{"compound": "C3H4KN3OS3", "space_group": "P-1", "method": "r2SCAN+rVV10", "formation energy [eV/atom]": -0.4}
{"compound": "Ag3NbSe2S2", "space_group": "Cmm2", "system": "Nb on Ag's site, site 2a at 0 0 0", "method": "hybrid DFT (HSE06)", "E(1+/0) - E_VBM [eV]": 0.73, "E_CBM - E(1+/0) [eV]": 1.55, "E(0/1−) - E_VBM [eV]": 2.08, "E_CBM - E(0/1−) [eV]": 0.21}
{"compound": "monoclinic Ca2PtIrO6", "space_group": "C2/m, monoclinic", "method": "r2SCAN shifted to the HSE06 gap", "calculated onset energy in excess of the band gap E_g [eV]": 0.19, "threshold energy for direct absorption of 10 per micrometer [eV]": 2.31, "absorption coefficient at 589 nm from direct transitions [per μm]": 0.60, "ideal PCE at 0.5 μm absorber thickness (direct transitions only) [%]": 20.1}
{"compound": "a-In-Zn-Al-O (cation ratio In:Zn:Al = 80:11:9)", "method": "r2SCAN with HSE06's shift", "remark": "a learned potential made the glass", "real part of the refractive index at 633 nm": 2.106}